Calculated properties

crystal & symmetry & system & experiment & method & remark & result \\
\hline
Ba$_{4}$Mg$_{8}$SnBiAs$_{6}$ & I$\bar{4}$2m, No. 121 & - & - & GAM & - & volume 27.7 Å³ per atom \\
Ho3CuSnS7 & P63 & - & - & HSE06 hybrid DFT & - & electronic permittivity 6.70; refractive index 2.59; birefringence 0.005; reflectance below the gap 0.196; electronic polarisability 39.5 Å³ per formula unit \\
tetragonal potassium hexachlorostannate & - & electrons & - & HSE06+SOC & - & Seebeck coefficient at 600 K (doping 1e+18 per cm³) -513 μV/K; Seebeck coefficient at 600 K (doping 1e+19 per cm³) -317 μV/K; Seebeck coefficient at 600 K (doping 1e+20 per cm³) -140 μV/K \\
CaGeTe$_{2}$ & Pm, No. 6 & - & - & r2SCAN+rVV10 & - & spontaneous polarisation 36.0 μC/cm²; switching barrier upper bound 36.0 meV/atom; polar well depth upper bound 36.0 meV/atom; ideal switching field upper bound 9.7 MV/cm; non-polar reference's energy above the crystal 36.0 meV/atom \\
NaCdVO$_{4}$ & Cmcm, No. 63 & - & - & r2SCAN shifted to the HSE06 gap & - & refractive index at 589 nm (along a) 1.97; refractive index at 589 nm (along b) 2.01; refractive index at 589 nm (along c) 1.99 \\
MnNi6Ir & P4/mmm & - & - & r2SCAN meta-GGA & - & site moments (Mn) 3.71 μB; site moments (Ir) 1.04 μB \\
HoReB$_{4}$ & Pbam, No. 55 & - & - & r2SCAN meta-GGA & - & field gradient Vzz (Re) 9.18 ×10²¹ V/m²; field gradient's asymmetry (Re) 0.44; quadrupole coupling size (Re) 431 MHz; highest NQR line (Re) 125 MHz \\
C$_{15}$H$_{11}$BrO$_{3}$S & P$\bar{1}$, No. 2 & - & - & r2SCAN+rVV10 shifted to the HSE06 gap & - & refractive index at long wavelengths 1.85; electronic permittivity 3.41; refractive index at 589 nm 1.91; birefringence at long wavelengths 0.253; birefringence at 589 nm 0.295; Abbe number 17 \\
HgSb$_{2}$ & P$\bar{3}$m1, No. 164 & - & - & r2SCAN meta-GGA & - & phonon-limited resistivity at 300 K 35.0 μΩ cm \\
SrPdZn2Ge & Imm2 & - & - & r2SCAN meta-GGA & - & unscreened plasma energy of free electrons 4.90 eV; least unscreened plasma energy over polarisations 4.43 eV; lowest plasmon 12.81 eV; plasmonic quality −ε1/ε2 at 633 nm 0.15; sunlight absorbed by an opaque piece 41 %; daylight through a 10 nm film 26 % \\
Ta$_{3}$Co$_{5}$ & Cmmm, No. 65 & -1.2% uniaxial strain along [010] & - & GGA-PBEsol & - & density of states within about 0.2 eV of the Fermi level 0.924 states/eV per atom; energy relative to the unstrained cell 1.262 meV/atom; uniaxial stress, positive in tension -2.600 GPa \\
Cr3Mo3Ge2 & R-3 & 2 + 2 superlattice & - & GGA-PBEsol & - & elastic Debye temperature 527.0 K \\
bismuth (0001)/Co$_{2}$FeAl (110), fit 2 & - & - & - & r2SCAN+rVV10 & - & work of separation 1.42 J/m²; shortest distance across 2.53 Å; contact potential -0.728 eV \\
half-Heusler LiAlGe & - & aluminum self-interstitial, in the growth that favours it most & - & r2SCAN with HSE06 band edges & further charges may be stable & formation energy with Fermi level at valence band top (charge +2) 2.38 eV; formation energy with Fermi level at valence band top (charge +1) 2.10 eV; formation energy with Fermi level at valence band top (charge 0) 2.51 eV \\
Ag3CrF7 & Cm & - & - & r2SCAN+U & - & bulk modulus 60 GPa \\
CsSrAs & Pnma & - & - & r2SCAN+rVV10 & - & energy above hull 10 meV/atom; cohesive energy 2.94 eV/atom; density 4.44 g/cm³ \\
Lu4Hf3O12 & P-1 & - & - & r2SCAN meta-GGA & - & elastic constant (C11) 308 GPa; elastic constant (C12) 148 GPa; elastic constant (C13) 138 GPa; elastic constant (C22) 253 GPa; elastic constant (C23) 133 GPa; elastic constant (C33) 274 GPa \\
YZnGa$_{2}$ & P4/mmm, No. 123 & neutral yttrium self-interstitial, 32-atom cell & - & r2SCAN meta-GGA & - & density of states within about 0.4 eV of the Fermi level 0.413 states/eV per atom \\
magnesium indium telluride (MgIn$_{2}$Te$_{4}$) & P$\bar{4}$2m, No. 111 & - & MgIn2Te4 (β-Cu2HgI4 type, I-42m): density 5.39 g/cm³ & r2SCAN meta-GGA & - & density 5.027 g/cm³; mean distance to the nearest neighbour 2.811 Å; lattice constant a 6.285 Å; lattice constant c 6.391 Å; mean distance from the In site to its 4 nearest neighbours 2.821 Å \\
rhodium (111)/KYS$_{2}$ (0001) & - & - & - & r2SCAN+rVV10 & this method failed a lab check: work of separation & work of separation 0.44 J/m² \\
trivanadium silicide (100)/V$_{3}$S (100) & - & - & - & r2SCAN+rVV10 & - & work of separation 4.57 J/m²; shortest distance across 2.24 Å; contact potential 0.192 eV \\
CoMn$_{5}$O$_{12}$ & C2/m, No. 12 & at 600 K & - & r2SCAN+U+rVV10 & - & lattice thermal conductivity (a) 64 W/(m K); lattice thermal conductivity (b) 58 W/(m K); lattice thermal conductivity (c) 4.0 W/(m K) \\
amorphous Al0.6P0.4O1.16N0.5 on 4H-SiC & - & - & - & r2SCAN with hybrid band edges & a learned potential made the glass & hole barrier 1.714 eV \\
Al$_{2}$SiS & I$\bar{4}$2d, No. 122 & - & - & PET-OMAD-S (machine-learned potential) & without LO-TO splitting & highest zone-center phonon 475 cm⁻¹ \\